Simulation summary

CsErSiS4 [P212121] by HSEsol (remark: without LO-TO splitting) → highest optical phonon frequency at Γ 582 cm⁻¹
Pb2O3 [P21/c] by r²SCAN → crystal density 8.66 g/cm^3, energy relative to competing phases 32 meV atom⁻¹, cohesive energy per atom 3.91 eV per atom; vs experiment: density 10.05 g/cm³ (298 K)
Li14Pt5B10C10 [R-3m] by r2SCAN+D4 → crystal density 6.10 g/cm^3, energy relative to competing phases 41 meV atom⁻¹, DOS at the Fermi level 0.13 per eV per atom
Mg2Ag5Al3 [C2/m] by r²SCAN → V_zz at the Mg nucleus -0.69 ×10²¹ V/m², magnesium electric field gradient (EFG) asymmetry parameter 0.30, Mg quadrupolar coupling magnitude 3.34 MHz, highest nuclear quadrupole resonance frequency of magnesium 0.986 MHz
γ-In2Se3 by r2SCAN and r2SCAN+rVV10 → electronic contribution to the dielectric constant 6.80, ionic dielectric constant ε_ion 5.79, optical refractive index 2.61, optical anisotropy Δn 0.031, below-bandgap Fresnel reflectance 0.199, electronic dipole polarizability 22.7 Å³ per formula unit; vs experiment: In2Se3 (phase not stated): electronic permittivity 9.53
Na2PbSnCl6 [R3] by HSE → lowest zone-centre optic mode frequency (negative when imaginary) 53.34 cm⁻¹
tetragonal TiAl3(001)/hexagonal PbI2(0001) [4H polytype] by r2SCAN+rVV10 (remark: this method failed a lab check: work of separation) → ideal work of separation 0.61 J/m2
K2NdPmTe4 [P2/m] by r2SCAN+rVV10 → m_e*[010] 0.42 mₑ, electron mass 2° off the a-axis 0.43 mₑ, effective mass of electrons at an angle of 2° to the normal of the ab plane 0.72 mₑ